DFT results

- Fe2CoNi (Pmm2): GGA-PBEsol (remark: another spin order may be lower) net magnetic moment 6.93 μB/formula unit
- NiIr7 (Fm-3m): PBEsol+SOC total spin moment per formula unit 1.75 μB
- cerium tritelluride (Cmcm, No. 63): MS2 (remark: in its own antiferromagnetic order) magnetic moment 0.00 μB per formula unit
- EuPtTiTe5 (P-1, No. 2): r²SCAN (remark: the magnetic order is undecided) total magnetic moment per formula unit 7.00 μB
- UAu2 (P6/mmm): r²SCAN (remark: not the ground state) magnetic moment 2.64 μB/formula unit
- TaMn2B4 (Immm, No. 71): WC magnetic moment 3.68 μB/formula unit
- K2CdI2F2 (I4/mmm, No. 139): vdW-DF-cx net magnetic moment 0.00 μB per formula unit
- MnB2 (P6/mmm): r²SCAN (remark: not the ground state) net magnetic moment 2.93 μB/formula unit
- RhVS4 (P2/c, No. 13): r²SCAN+rVV10 magnetic moment 0.00 μB per formula unit
- BaSr2Co3O6 (C2, No. 5): LAK (remark: another spin order may be lower) magnetic moment per formula unit 9.0 μB
- Lu4Ta3Os9 (Pm-3m): r²SCAN total magnetic moment 0.94 μB per formula unit
- Nb2O3F3 (R-3m, No. 166): r²SCAN+rVV10 net moment 0.00 μB/formula unit
- Ca8(HTe)(OH)15 (Cm): r²SCAN+rVV10 net moment 0.00 μB/formula unit
- EuIn16HfAs6Se36 (P1, No. 1): r²SCAN+rVV10 (remark: the magnetic order is undecided) total spin moment 6.89 μB per formula unit
- CeAs5 (P21/m, No. 11): HISS (remark: other calculations of this phase find no net moment) magnetic moment 1.00 μB/formula unit
- Nd2N (R-3m, No. 166): rev-vdW-DF2 (remark: 4f moments left out; the magnetic order is undecided) net moment 0.68 μB/formula unit